First-principles data

crystal; symmetry; functional; critical temperature for superconductivity with Coulomb parameter μ* = 0.10 [K]; critical temperature for superconductivity with Coulomb parameter μ* = 0.16 [K]
Sc4GeSe3; I4/mmm; DFT-r2SCAN; 0.11; 0.00
Mg2Rh4AlGe; P4/mmm; DFT-r2SCAN; 0.00; 0.00
A15 CoV3; -; DFT-r2SCAN; 0.00; 0.00
intermetallic CaAg2; Imma, #74; DFT-r2SCAN; 0.00; 0.00
AuSb2 (gold diantimonide); Pa-3, #205; DFT-r2SCAN; 0.31; 0.00
Nb2C (niobium subcarbide); Pnma, #62; DFT-r2SCAN; 0.00; 0.00
ZrCuSn2; P4/nmm; DFT-r2SCAN; 1.5; 0.46
calcium gold silicide (CaAu2Si2); I4/mmm, #139; DFT-r2SCAN; 0.35; 0.00
intermetallic Rb2Au3; Immm, #71; PBEsol + spin-orbit coupling; 0.00; 0.00
yttrium nickel arsenide (YNi4As2); P4_2/mnm, #136; DFT-r2SCAN; 0.00; 0.00
intermetallic Ca2Pt3Zn; R-3m, #166; DFT-r2SCAN; 0.00; 0.00
Hf2PSe2; R-3m; PBEsol + spin-orbit coupling; 0.50; 0.00
hafnium zirconium nitride (Hf2ZrN2); R-3m, #166; PBEsol + spin-orbit coupling; 0.43; 0.00
niobium silicide (Nb2Si); I4/mcm, #140; DFT-r2SCAN; 0.77; 0.10
barium lanthanum telluride (BaLa2Te3); P-3m1, #164; PBEsol + spin-orbit coupling; 0.00; 0.00
calcium copper silicide (CaCu2Si2); I4/mmm, #139; DFT-r2SCAN; 0.00; 0.00
CaAuIn2; Cmcm; PBEsol + spin-orbit coupling; 0.00; 0.00